Computed values

Q: What does r²SCAN give for Hg2PbBi5 (No. 8) (biaxially strained by +2.4% in the (010) plane)?
A: The calculated bandgap is 0.00 eV.

Q: What does r2SCAN+rVV10 with HSE06 band edges give for monoclinic GdNbO4(010)/zircon-type ZrSiO4(110) (remark: 4f levels left out)?
A: The hole barrier from GdNbO4 into ZrSiO4 is 0.20 eV and the electron barrier from ZrSiO4 into GdNbO4 is -1.10 eV.

Q: What does a dielectric-dependent hybrid with spin–orbit coupling give for the β-Ga2O3–β-Al0.75In0.5Ga0.75O3 heterointerface on β-Al1.25In0.5Ga0.25O3(−201) (remark: this method failed a lab check: barrier for holes)?
A: The hole barrier from β-Ga2O3 into β-Al0.75In0.5Ga0.75O3 is -0.223 eV.

Task: estimate the r2SCAN+rVV10 result for C22H25NO5S (No. 1).
Answer: hole band mass in a direction inclined at 17° to [100] 6.1 m0 and hole mass m_h at 18° off the b-axis 23 m0

Q: What does HSE06 with spin–orbit coupling give for the AlxGa1−xSb (x = 0.5625)–InAs heterointerface on InAs(001)?
A: The electron barrier from Al0.5625Ga0.4375Sb into InAs is -1.322 eV, the hole barrier from Al0.5625Ga0.4375Sb into InAs is 0.398 eV, the calculated band gap of Al0.5625Ga0.4375Sb is 1.224 eV and the calculated band gap of InAs is 0.300 eV.

Task: estimate the r²SCAN result for Si (No. 12) (300 K).
Answer: frequency at which the normalised accumulated lattice thermal conductivity for 100 nm crystallites reaches 50% 142 cm^-1 and frequency at which the normalised accumulated lattice thermal conductivity for 100 nm crystallites reaches 90% 277 cm^-1

Task: estimate the r²SCAN result for Y3CuAl4 (No. 59).
Answer: optical absorption per unit volume of a small spherical particle in water between 400 and 700 nm 18 μm²/μm³ and optical absorption per unit volume of a small spherical particle in water between 700 and 1350 nm 5.4 μm²/μm³

Q: What does HSE06 give for a neutral Nb vacancy (site 4 of 4) in Ta4Nb4AsP7 (Cm) (32-atom cell, from the pure elements) (remark: doubtful: it includes the strain energy of another functional's geometry)?
A: The defect formation energy is 5.28 eV.

Q: What does SevenNet-l3i5 (machine-learned potential) give for BaSr2MgSi2O8 (P-3m1)?
A: The wavenumber of the lowest-lying optical phonon at the Brillouin zone centre (negative if imaginary) is 47.64 cm^-1.

Task: estimate the r2SCAN+U result for a random mixed crystal of Ni2Si0.5Ge0.5O4 (No. 227).
Answer: mean separation between nearest-neighbor silicon and oxygen atoms 1.66 Å and mean separation between nearest-neighbor germanium and oxygen atoms 1.78 Å

Q: What does r2SCAN+rVV10 give for LaY4Bi5 (No. 71)?
A: The 5d-projected local density of states at the Fermi level per eV per lanthanum atom is 0.15, the 4f-projected local density of states at the Fermi level per eV per lanthanum atom is 0.032, the 4d-projected local density of states at the Fermi level per eV per yttrium atom is 0.13, the 6s-projected local density of states at the Fermi level per eV per bismuth atom is 0.00 and the 6p-projected local density of states at the Fermi level per eV per bismuth atom is 0.079.

Task: estimate the HSE06 result for Ag2CoAlF7 (No. 2).
Answer: calculated smallest direct band-gap energy E_g,dir 3.26 eV

Task: estimate the r²SCAN result for the (100) YPtGe surface (No. 62) (outermost layer half a layer of Y, subsurface Ge, Pt, Pt, Ge and 2 Y).
Answer: surface energy 1.53 J m⁻²

Task: estimate the r²SCAN result for Ti5Mn4Ag (No. 123).
Answer: Bader partial charge averaged over Ti sites 1.12 e, Bader partial charge averaged over Mn sites -1.18 e and Bader partial charge averaged over Ag sites -0.91 e

Q: What does r2SCAN+rVV10 with HSE06 band edges give for fcc Rh(100)/monoclinic Ga2O3(100) (remark: this method failed a lab check: a barrier's change between two metals on one substrate)?
A: The Schottky barrier to the conduction band is 0.641 eV and the Schottky barrier to the valence band is 3.53 eV.

Q: What does HSE06 with spin–orbit coupling give for holes in Ca3WO6 (R-3) (remark: The holes are so heavy that they may hop rather than move in bands, which the calculation assumes)?
A: The Seebeck coefficient S at T = 300 K and doping concentration 1e+18 cm⁻³ is 772 uV/K, the Seebeck coefficient S at T = 300 K and doping concentration 1e+19 cm⁻³ is 574 uV/K, the Seebeck coefficient S at T = 300 K and doping concentration 1e+20 cm⁻³ is 375 uV/K and the Seebeck coefficient S at T = 300 K and doping concentration 1e+21 cm⁻³ is 175 uV/K.